## monoclinic MgMn$_2$Br$_6$ in C2/m, No. 12
r²SCAN+U+rVV10 results
unit cell volume: 483.1 Å³
number of atoms in the cell: 18

## Li3Br2Cl in Cmc21
r²SCAN+rVV10 results
unit cell volume (24 atoms): 550.3 Å³
volume per atom: 22.93 Å³

## Au2Ge2BiSb in Pm
DFT-r2SCAN results
unit cell volume: 136.4 Å³
number of atoms in the cell: 6

## monoclinic K$_8$O$_4$Br in C2/m, No. 12
r²SCAN+rVV10 results
unit cell volume (26 atoms): 828.6 Å³

## orthorhombic Cs$_3$AuBr$_2$ in Immm, No. 71
DFT-r2SCAN results
unit cell volume: 584.7 Å³
number of formula units Z: 2
volume per atom: 48.73 Å³

## chalcopyrite CuBSe$_2$
SCAN results
unit cell volume (Z = 4): 267.7 Å³
volume per atom: 16.73 Å³

## beta-quartz GeO$_2$
DFT-PBEsol results
unit cell volume: 148.0 Å³
number of atoms in the cell: 9

## monoclinic CSi$_2$O$_6$ in C2, No. 5
revPBE results
unit cell volume: 191.7 Å³
number of atoms in the cell: 18